Simulation summary

When ZnPt3SrB (P6/mmm) is calculated with DFT (r2SCAN), the N_4d(EF) of Sr in states/(eV·Sr atom) is 0.23, the N_5d(EF) of Pt in states/(eV·Pt atom) is 0.18, the N_3d(EF) of Zn in states/(eV·Zn atom) is 0.008 and the N_2p(EF) of B in states/(eV·B atom) is 0.32. We ran DFT (r2SCAN) on AgRh2Mg2Sc5 (P4/mbm) and found that its average Bader volume of Sc is 13.8 Å3, its average Bader volume of Mg is 16.9 Å3, its average Bader volume of Rh is 37.5 Å3 and its average Bader volume of Ag is 34.0 Å3.